{"compound": "Co2IrTi", "space_group": "P4/mmm", "method": "r²SCAN", "cell volume V [Å³]": 49.12, "number of atoms in the cell": 4, "volume per atom [Å³]": 12.28}
{"compound": "CdCu2SiS4", "space_group": "I-42m", "method": "HSE06", "volume of the unit cell (16 atoms) [Å³]": 311.0, "volume per atom [Å³]": 19.44}
{"compound": "Mg7CdS4Te2Se2", "space_group": "Pm", "method": "PET-MAD-S 1.6+D3(BJ) (machine-learned potential)", "unit cell volume [Å³]": 414.4, "number of formula units Z": 1}
{"compound": "ZnMgP", "space_group": "C2/m", "method": "HSE06", "unit cell volume [Å³]": 224.3, "number of atoms in the cell": 12, "volume per atom [Å³]": 18.69}
{"compound": "wurtzite SiGe", "space_group": "P63mc", "method": "GFN1-xTB (tight binding)", "volume of the unit cell (4 atoms) [Å³]": 92.64}
{"compound": "Ir4GeSi", "space_group": "R-3m", "method": "optB86b-vdW", "unit cell volume (hexagonal axes) [Å³]": 277.7, "number of formula units Z": 3, "volume per atom [Å³]": 15.43}
{"compound": "MoKON", "space_group": "P63mc", "method": "r²SCAN+rVV10", "volume of the unit cell (Z = 2) [Å³]": 96.24}
{"compound": "Zn2Re6TaZr3", "space_group": "P3m1", "method": "r²SCAN", "cell volume (12 atoms) [Å³]": 200.4}